{"compound": "FeRh5Al4", "space_group": "P4/mmm", "method": "r2SCAN", "magnetic moment [μB per formula unit]": 4.33}
{"compound": "Ni6Si2B", "space_group": "P-62m", "method": "r2SCAN", "magnetic moment [μB per formula unit]": 0.00}
{"compound": "Sr2Be(SO4)(OH)2F2", "space_group": "C2", "method": "HSE06", "magnetic moment [μB per formula unit]": 0.00}
{"compound": "PbSiF6", "space_group": "R-3m", "method": "PBE", "magnetic moment [μB per formula unit]": 0.00}
{"compound": "V3In2Sn5", "space_group": "C2/m", "method": "r2SCAN", "magnetic moment [μB per formula unit]": 0.00}
{"compound": "EuNi2V2O8", "space_group": "R-3", "method": "r²SCAN+U", "magnetic moment [μB per formula unit]": 7.00}
{"compound": "Ag4PdCoSn2", "space_group": "Pm", "method": "PW91", "remark": "another spin order may be lower", "magnetic moment [μB per formula unit]": 1.14}
{"compound": "MnFe14Si", "space_group": "Pm-3m", "method": "r2SCAN", "magnetic moment [μB per formula unit]": 39.89}
{"compound": "Ti3Pb3S2O2", "space_group": "C2", "method": "LDA", "magnetic moment [μB per formula unit]": 0.00}
{"compound": "AcGe2", "space_group": "P6/mmm", "method": "PBE", "magnetic moment [μB per formula unit]": 0.00}
{"compound": "Sc2BeZn3", "space_group": "R-3m", "method": "r2SCAN", "magnetic moment [μB per formula unit]": 0.00}
{"compound": "RbTlBr3", "space_group": "P-1", "method": "r²SCAN+rVV10", "magnetic moment [μB per formula unit]": 0.00}